Simulation summary

TiHf2Se6 in No. 12 by rev-vdW-DF2 => formation energy per atom -1.3 eV/atom
SnSe (stannous selenide) in No. 160 by r2SCAN+rVV10 => formation energy per atom -0.4 eV/atom [observed: SnSe (Pnma): formation enthalpy = -88.7 kJ/mol (298.15 K)]
AlZr2C in No. 166 by DFT-PBEsol => formation energy per atom -0.7 eV/atom
MoNiSb2 in No. 194 by hybrid DFT (HSE06) => formation energy per atom -0.1 eV/atom
Hf3S in No. 167 by r2SCAN+rVV10 (remark: doubtful: it includes the strain energy of another functional's geometry) => formation energy per atom -0.7 eV/atom
CuNiCa4 in No. 15 by DFT (r2SCAN) => formation energy per atom 0.0 eV/atom
FeSeCl7 in P1 by r2SCAN+U+rVV10 => formation energy per atom -0.7 eV/atom
IrNi3Sc4 in No. 47 by DFT (r2SCAN) => formation energy per atom -0.6 eV/atom
Pt2BaO6 in No. 162 by DFT (r2SCAN) => formation energy per atom -1.2 eV/atom
AlCo5 in No. 123 by MS-B86bl => formation energy per atom -0.2 eV/atom
C15 NbCr2 in Fd-3m by MS2 => formation energy per atom 0.1 eV/atom [observed: formation enthalpy = -5 kcal/mol, or -0.0723 eV/atom (298 K)]
InSc3Li4Te8 in No. 12 by PET-OMat-S (machine-learned potential) => formation energy per atom -1.0 eV/atom
CuSrF4 in No. 140 by r2SCAN+U => formation energy per atom -3.1 eV/atom
K3Lu(PO4)2 (potassium lutetium double phosphate) in No. 147 by DFT (r2SCAN) => formation energy per atom -2.8 eV/atom
SrBi2NiSe5 in P-1 by DFT (r2SCAN) => formation energy per atom -0.8 eV/atom
NiTl2I4Br2 in No. 12 by r2SCAN+U+rVV10 => formation energy per atom -0.5 eV/atom
La8RuIn2 in C2/m by DFT (r2SCAN) => formation energy per atom -0.4 eV/atom
NpCuAg2O6 in No. 12 by r2SCAN+U => formation energy per atom -1.4 eV/atom
Ge4WO11 in No. 2 by DFT (r2SCAN) => formation energy per atom -1.9 eV/atom
C20H18I4N4O2 in No. 2 by r2SCAN+rVV10 => formation energy per atom 0.0 eV/atom
Mn5Sr5O13 in No. 83 by r2SCAN+U => formation energy per atom -2.6 eV/atom
Sc6As5Te in C2/m by DFT-PBEsol => formation energy per atom -1.4 eV/atom
SnPtS in No. 198 by DFT (r2SCAN) => formation energy per atom -0.7 eV/atom
Ta3Cd2O8 in No. 12 by DFT-PBEsol => formation energy per atom -2.1 eV/atom